Computed values

Al4Ir3(0001) surface (R-3m), 20.2 Å thick film / r²SCAN / DOS within ~0.2 eV of EF 0.418 states/eV per atom
C4V3W (P-6m2), using the WMo3C4 cell parameters / r²SCAN / DOS within ~0.2 eV of EF 0.861 states/eV per atom
orthorhombic copper germanide, (010)-plane biaxial strain: +2% / SCAN / DOS within ~0.2 eV of EF 0.270 states/eV per atom
hexagonal Sb2Te (P-3m1), +1.5% shear strain between [11-20] and [1-100] / r2SCAN+D3(BJ) / DOS within ~0.2 eV of EF 0.072 states/eV per atom / strain energy 0.656 meV/atom / shear stress τ 0.439 GPa
PtSrZn2 (R-3m), using the SrPtAl2 cell parameters / r²SCAN / DOS within ~0.2 eV of EF 0.443 states/eV per atom / ⟨vF⟩ 6.223 10⁵ m/s / direction-averaged ωp 5.261 eV / intraband plasma energy for polarisation parallel to the basal plane 6.261 eV / c-axis Drude plasma frequency 2.155 eV / orientation-averaged ρλ product 14.66 10⁻¹⁶ Ω m²
MoNbSi2 (Imm2) / r2SCAN+SOC / DOS within ~0.2 eV of EF 0.570 states/eV per atom / ⟨vF⟩ 3.351 10⁵ m/s
NbW (Cmme) / r²SCAN / DOS within ~0.2 eV of EF 0.646 states/eV per atom / ⟨vF⟩ 6.014 10⁵ m/s
AlNiZn (P42/mmc) / SCAN / DOS within ~0.2 eV of EF 0.349 states/eV per atom
AgCaInSi2 (I-4m2) / HISS (remark: doubtful) / DOS within ~0.2 eV of EF 0.175 states/eV per atom
1T-tantalum ditelluride (P-3m1) / rev-vdW-DF2 / DOS within ~0.2 eV of EF 0.614 states/eV per atom / ⟨vF⟩ 5.058 10⁵ m/s / Voigt–Reuss–Hill shear modulus 25.71 GPa / E_VRH 62.72 GPa / elastic modulus C11 105.9 GPa / elastic modulus C12 21.16 GPa
LaNi2Ga (P63/mmc) / HSE / DOS within ~0.2 eV of EF 0.546 states/eV per atom / Voigt–Reuss–Hill shear modulus 30.76 GPa / E_VRH 82.76 GPa / elastic modulus C11 164.7 GPa / elastic modulus C12 76.89 GPa / elastic modulus C13 57.48 GPa
PtRu (P4/mmm), [100], [001] shear strain component = +5.4% / r²SCAN / DOS within ~0.2 eV of EF 1.342 states/eV per atom / ⟨vF⟩ 4.804 10⁵ m/s / strain energy 28.27 meV/atom / shear stress τ 11.32 GPa